Calculated properties

With r²SCAN, we obtain for TaNiB in Cmcm, orthorhombic a N(E<sub>F</sub>) including spin-orbit coupling of 0.33 per eV per atom and a cohesive energy E<sub>c</sub> including the spin-orbit interaction of 6.73 eV per atom.
With B3PW91, we obtain for B<sub>2</sub>AsN in P-4m2, tetragonal (at a pressure of 8 GPa) a theoretical energy band gap of 1.17 eV.
Calculations on Ag2SnSb in C2/m with r²SCAN yield a Sb 5s electron count per atom (filled states) of 1.8, a mean energy of the filled antimony 5s states measured from the Fermi level of -9.24 eV, a Sb 5p electron count per atom (filled states) of 3.5 and a mean energy of the filled antimony 5p states measured from the Fermi level of -3.09 eV.
Calculations on GeSi3C6 in Cm (at 10 GPa) with GGA-PBEsol (remark: without LO-TO splitting) yield a maximum zone-center phonon frequency (no LO-TO splitting) of 1116 cm^-1.